Simulation summary

[DD-RSH-CAM, as a correction to r2SCAN] delta′-strontium metasilicate (100) surface (remark: about 1.6 eV less on a face of like energy): surface ionization energy (IE) calculated with the DD-RSH-CAM hybrid functional = 9.60 eV, surface DD-RSH-CAM electron affinity = 0.84 eV